Simulation summary

Formula  Symmetry  Method  Remark  Result
Mg6Rh2Pd  P-3m1  MACE-MPA-0 (machine-learned potential)  -  conventional cell volume (9 atoms) 154.7 Å³; volume per atom 17.19 Å³
SnGeO3  Cmcm  MACE-MPA-0+D3(BJ) (machine-learned potential)  -  conventional cell volume 266.8 Å³; number of formula units Z 4
Li<sub>3</sub>TaO<sub>4</sub>  No. 31  PET-OMat-S (machine-learned potential)  -  conventional cell volume 186.2 Å³; number of formula units Z 2
Sn<sub>4</sub>HfZr<sub>3</sub>S<sub>12</sub>  No. 6  MACE-MPA-0 (machine-learned potential)  -  conventional cell volume 499.0 Å³; number of formula units Z 1
PbMo<sub>6</sub>C<sub>3</sub>Ge<sub>4</sub>  No. 160  PBEsol  -  conventional cell volume (hexagonal axes, 42 atoms) 636.7 Å³; volume per atom 15.16 Å³
Ti<sub>7</sub>O<sub>9</sub>N<sub>2</sub>  No. 12  r2SCAN  -  conventional cell volume (Z = 2) 382.7 Å³
GaAlAs<sub>2</sub>  No. 156  MACE-MPA-0+D3(BJ) (machine-learned potential)  -  conventional cell volume 183.4 Å³; number of formula units Z 2; volume per atom 22.92 Å³
PtPdSi<sub>2</sub>  No. 31  r2SCAN  -  conventional cell volume (8 atoms) 119.6 Å³
TiCrO4  Pmn21  CHGNet 0.3.0 (machine-learned potential)  -  conventional cell volume 136.5 Å³; number of atoms in the cell 12; volume per atom 11.37 Å³
Y<sub>3</sub>In<sub>4</sub>  No. 148  r2SCAN  -  conventional cell volume (hexagonal axes, Z = 6) 1100 Å³
La<sub>4</sub>Co<sub>3</sub>NiO<sub>10</sub>  No. 2  MACE-MPA-0 (machine-learned potential)  -  conventional cell volume (Z = 1) 243.3 Å³
RbMo3O6  P2_1/m  r2SCAN  -  conventional cell volume (Z = 2) 302.6 Å³; volume per atom 15.13 Å³
MgSb<sub>2</sub>O<sub>4</sub>  No. 135  r2SCAN  -  conventional cell volume (Z = 4) 430.9 Å³
PtInSi  P4/nmm  r2SCAN  -  conventional cell volume 112.1 Å³; number of atoms in the cell 6
Ta3Ni2Si  Fd-3m  PBEsol  -  conventional cell volume 1356 Å³; number of atoms in the cell 96; volume per atom 14.12 Å³
HoP  No. 225  r2SCAN  not the ground state  conventional cell volume 179.5 Å³; number of atoms in the cell 8
Cr<sub>8</sub>AlSi<sub>3</sub>B<sub>8</sub>  No. 71  PBEsol  -  conventional cell volume 352.8 Å³; number of atoms in the cell 40
Ba<sub>7</sub>La<sub>16</sub>Cu<sub>4</sub>CoPt<sub>4</sub>O<sub>40</sub>  No. 1  r2SCAN+U  -  conventional cell volume 1120 Å³; number of atoms in the cell 72
In<sub>6</sub>BiSb<sub>2</sub>Te<sub>2</sub>Se  No. 12  PET-MAD-S 1.6 (machine-learned potential)  -  conventional cell volume (24 atoms) 686.2 Å³; volume per atom 28.59 Å³
HfTiTa<sub>2</sub>Ge<sub>2</sub>  No. 99  r2SCAN  -  conventional cell volume 106.0 Å³; number of formula units Z 1
Sc2Ga3  Fdd2  r2SCAN  -  conventional cell volume (40 atoms) 731.6 Å³
BaPd<sub>2</sub>Au  No. 166  r2SCAN  -  conventional cell volume (hexagonal axes) 296.4 Å³; number of atoms in the cell 12; volume per atom 24.70 Å³
Sc<sub>2</sub>GaAlO<sub>6</sub>  No. 8  PBEsol  -  conventional cell volume 218.7 Å³; number of formula units Z 2
Al<sub>3</sub>Zn  No. 221  PBEsol  -  conventional cell volume 63.14 Å³; number of atoms in the cell 4; volume per atom 15.78 Å³
SrY<sub>2</sub>O<sub>4</sub>  No. 63  r2SCAN  -  conventional cell volume (28 atoms) 416.1 Å³
CsSrCO<sub>3</sub>F  No. 187  r2SCAN+D4  -  conventional cell volume 122.2 Å³; number of atoms in the cell 7
Zr<sub>6</sub>GeSb<sub>2</sub>  No. 190  r2SCAN  -  conventional cell volume 396.9 Å³; number of formula units Z 2
BaMg6Al2  P4/mmm  r2SCAN  -  conventional cell volume (9 atoms) 226.5 Å³
Zr<sub>3</sub>Si<sub>2</sub>  No. 127  PBEsol  -  conventional cell volume 182.0 Å³; number of formula units Z 2
ordered HgS<sub>0.4</sub>Se<sub>0.4</sub>Te<sub>0.2</sub>  No. 160  LDA  -  conventional cell volume (hexagonal axes) 837.9 Å³; number of atoms in the cell 30
TaNi<sub>2</sub>AlGe<sub>2</sub>  No. 107  r2SCAN  -  conventional cell volume (24 atoms) 324.7 Å³; volume per atom 13.53 Å³
SrAg<sub>2</sub>GeSi  No. 42  r2SCAN  -  conventional cell volume 416.4 Å³; number of atoms in the cell 20